{"compound": "CsLiCl2", "space_group": "P4/nmm", "method": "DFT (PBEsol)", "unit cell volume [Å³]": 219.4, "number of formula units Z": 2}
{"compound": "fluorite-type platinum dialuminide", "space_group": "Fm-3m", "method": "rSCAN", "unit cell volume (Z = 4) [Å³]": 206.2, "volume per atom [Å³]": 17.18}
{"compound": "InGa5PBi5", "space_group": "Pmm2", "method": "DFT (PBEsol)", "unit cell volume (12 atoms) [Å³]": 365.6}
{"compound": "InGa4Sb5", "space_group": "R3m", "method": "r2SCAN+rVV10", "unit cell volume (hexagonal axes) [Å³]": 889.8, "number of formula units Z": 3}
{"compound": "Li2MnF5", "space_group": "C2/m", "method": "r2SCAN+U", "unit cell volume [Å³]": 176.0, "number of atoms in the cell": 16}
{"compound": "YCu3Al2", "space_group": "Cmmm", "method": "DFT (r2SCAN)", "unit cell volume [Å³]": 187.9, "number of atoms in the cell": 12, "volume per atom [Å³]": 15.66}
{"compound": "BaCaCu4O6", "space_group": "Pmm2", "method": "DFT (PBEsol)", "unit cell volume (12 atoms) [Å³]": 161.4}
{"compound": "Zn5S4Se", "space_group": "R3m", "method": "Stillinger-Weber (force field)", "unit cell volume (hexagonal axes) [Å³]": 613.0, "number of formula units Z": 3}
{"compound": "Sc4AlInN6", "space_group": "Cmmm", "method": "PBE+rVV10L", "unit cell volume (Z = 2) [Å³]": 270.9}
{"compound": "ScAlN2", "space_group": "I4_1/amd", "method": "DFT (PBEsol)", "unit cell volume [Å³]": 158.4, "number of atoms in the cell": 16, "volume per atom [Å³]": 9.901}
{"compound": "Cs2ZnSn", "space_group": "Cmcm", "method": "DFT (PBEsol)", "unit cell volume (Z = 4) [Å³]": 667.4, "volume per atom [Å³]": 41.71}
{"compound": "VW4O12", "space_group": "Fmmm", "method": "r2SCAN+U", "unit cell volume [Å³]": 829.6, "number of formula units Z": 4, "volume per atom [Å³]": 12.20}
{"compound": "Mo3Si5Ge", "space_group": "C2", "method": "HSE12", "unit cell volume [Å³]": 240.5, "number of formula units Z": 2, "volume per atom [Å³]": 13.36}
{"compound": "MgO", "space_group": "Fm-3m", "method": "DFT (r2SCAN)", "unit cell volume (8 atoms) [Å³]": 74.32}
{"compound": "Bi2Ir2O7", "space_group": "Fd-3m", "method": "WC", "unit cell volume (88 atoms) [Å³]": 1101}
{"compound": "MgHgS2", "space_group": "P3m1", "method": "hybrid DFT (HSE06)", "unit cell volume [Å³]": 291.9, "number of formula units Z": 3}
{"compound": "Zr4PtCu", "space_group": "I422", "method": "EAM (force field)", "unit cell volume [Å³]": 235.0, "number of formula units Z": 2, "volume per atom [Å³]": 19.58}
{"compound": "Li2AsHS4", "space_group": "Pmn2_1", "method": "DFT (r2SCAN)", "unit cell volume [Å³]": 337.4, "number of atoms in the cell": 16}
{"compound": "Ag2CdSiS4", "space_group": "I-42m", "method": "DFT (r2SCAN)", "unit cell volume [Å³]": 356.4, "number of atoms in the cell": 16}
{"compound": "LaOs4Sb12", "space_group": "Im-3", "method": "DFT (r2SCAN)", "unit cell volume [Å³]": 821.8, "number of formula units Z": 2}
{"compound": "La2AsO4(N3)", "space_group": "C2/m", "method": "r2SCAN+rVV10", "unit cell volume (40 atoms) [Å³]": 676.0}
{"compound": "MoBe4C3", "space_group": "P6_3/mmc", "method": "DFT (r2SCAN)", "unit cell volume (Z = 2) [Å³]": 120.8, "volume per atom [Å³]": 7.550}
{"compound": "LaInGe", "space_group": "P3m1", "method": "DFT (PBEsol)", "unit cell volume (3 atoms) [Å³]": 77.93}
{"compound": "potassium hexabromostannate", "space_group": "P2_1/c", "method": "DFT (r2SCAN)", "unit cell volume [Å³]": 606.9, "number of formula units Z": 2}